| Compound | Space group | Method | Remark | Result |
|---|---|---|---|---|
| orthorhombic Sn2SSe | Pmm2 | PBE+rVV10L | - | cell volume 104.4 Å³; number of formula units Z 1 |
| orthorhombic KIn(TeO3)2 | Pnma | rev-vdW-DF2 | - | cell volume 641.2 Å³; number of formula units Z 4 |
| cubic GeTe (germanium telluride) | F-43m | rev-vdW-DF2 | - | cell volume 302.1 Å³; number of atoms in the cell 8; volume per atom 37.77 Å³ |
| wolframite-type ScNbO4 | P2/c | PBEsol | - | cell volume (Z = 2) 138.4 Å³ |
| orthorhombic SrAuCd | Pnma | r2SCAN | - | cell volume 312.8 Å³; number of atoms in the cell 12 |
| orthorhombic Ba2TiRuO6 | Amm2 | MACE-MPA-0 (machine-learned potential) | - | cell volume 268.1 Å³; number of atoms in the cell 20; volume per atom 13.41 Å³ |
| monoclinic Nb9Ni11Sn11 | C2 | r2SCAN | - | cell volume 1149 Å³; number of atoms in the cell 62; volume per atom 18.53 Å³ |
| trigonal Ti2CN | P-3m1 | MACE-MPA-0 (machine-learned potential) | - | cell volume 118.2 Å³; number of formula units Z 3 |
| tetragonal BaSrCa2P2O | I4mm | TM | - | cell volume (Z = 2) 342.0 Å³ |
| Pd2Te3 | R-3m | r2SCAN+rVV10 | - | cell volume (hexagonal axes, 30 atoms) 707.7 Å³; volume per atom 23.59 Å³ |
| tetragonal Ba2Zr2Ni3O8 | I4/mmm | MACE-MPA-0 (machine-learned potential) | - | cell volume (30 atoms) 433.7 Å³ |
| La6AsPSe4 | C2/m | PET-OMat-S (machine-learned potential) | - | cell volume 684.4 Å³; number of atoms in the cell 24 |
| α-quartz silica | P3_221 | RPBE | - | cell volume (9 atoms) 125.4 Å³ |
| tetragonal MgZr4Co5 | P4/mmm | SevenNet-0 (machine-learned potential) | - | cell volume 163.0 Å³; number of formula units Z 1 |
| zinc-blende CdS | F-43m | r2SCAN | - | cell volume (8 atoms) 204.1 Å³; volume per atom 25.51 Å³ |
| orthorhombic BaPbZr2O6 | Imm2 | r2SCAN | - | cell volume (20 atoms) 295.7 Å³ |
| trigonal Li3Tl2Pb | P-3m1 | r2SCAN | - | cell volume (6 atoms) 127.1 Å³ |
| trigonal SrBiAsS6 | P312 | WC | - | cell volume 230.4 Å³; number of atoms in the cell 9 |
| hexagonal Mg2Lu2O5 | P6_3/mmc | MACE-MPA-0 (machine-learned potential) | - | cell volume 245.9 Å³; number of atoms in the cell 18 |
| monoclinic Cd2Nb2O7 (cadmium pyroniobate) | C2/m | SevenNet-l3i5 (machine-learned potential) | - | cell volume 354.8 Å³; number of atoms in the cell 22 |
| tetragonal Mg4LaZn | P4/mmm | MACE-MPA-0 (machine-learned potential) | - | cell volume 144.9 Å³; number of formula units Z 1 |
| Ba2LuFeO6 | Fm-3m | HSE06 | not the ground state | cell volume 534.1 Å³; number of formula units Z 4 |
| orthorhombic Mg4MoW3N8 | Imm2 | PBEsol | - | cell volume 307.9 Å³; number of formula units Z 2; volume per atom 9.623 Å³ |
| Tl3Al2(PO4)3 | Pnma | r2SCAN | - | cell volume 1138 Å³; number of formula units Z 4; volume per atom 14.23 Å³ |
| tetragonal AlBP2 | P-4m2 | PET-OMAD-S (machine-learned potential) | - | cell volume 62.70 Å³; number of atoms in the cell 4 |
| cubic CeScCo4 | F-43m | PBE | - | cell volume (24 atoms) 339.6 Å³; volume per atom 14.15 Å³ |
| CeAuSn | P63mc | r2SCAN | - | cell volume (6 atoms) 152.6 Å³ |
| monoclinic Rb2SrZn2SeS3 | Cm | MACE-MPA-0 (machine-learned potential) | - | cell volume 508.7 Å³; number of formula units Z 2 |
| BaCaPdCd | R3m | r2SCAN | - | cell volume (hexagonal axes) 387.1 Å³; number of formula units Z 3 |
| trigonal Mg3HgZn4Se8 | P3m1 | r2SCAN | - | cell volume 397.7 Å³; number of formula units Z 1 |
| VCo5Al2 | R-3m | r2SCAN | doubtful | cell volume (hexagonal axes, 24 atoms) 276.2 Å³ |
| InSeI | P3m1 | r2SCAN+rVV10 | - | cell volume (3 atoms) 93.18 Å³ |